{"formula": "At₄LiSb", "sg": "C2/m", "xc": "r2SCAN+rVV10", "density-of-states mass md* for holes [m_0]": 1.4, "valence-band effective DOS at 300 K [cm⁻³]": 4.2e+19, "energy spacing of the two uppermost valence bands [eV]": 0.10}
{"formula": "BiPCl", "sg": "C2/m", "xc": "r2SCAN+rVV10", "density-of-states mass md* for holes [m_0]": 1.2, "valence-band effective DOS at 300 K [cm⁻³]": 3.2e+19, "energy spacing of the two uppermost valence bands [eV]": 0.40}
{"formula": "Cl₃FMn₂", "sg": "C2/m", "xc": "r2SCAN+U+rVV10", "density-of-states mass md* for holes [m_0]": 6.6, "valence-band effective DOS at 300 K [cm⁻³]": 4.2e+20, "E(VB) − E(VB−1) in the spin channel of the valence-band maximum [eV]": 0.09}
{"formula": "BrCl₄GaMn", "sg": "C2/m", "xc": "r2SCAN+U+rVV10", "density-of-states mass md* for holes [m_0]": 14, "valence-band effective DOS at 300 K [cm⁻³]": 1.3e+21, "E(VB) − E(VB−1) in the spin channel of the valence-band maximum [eV]": 0.18}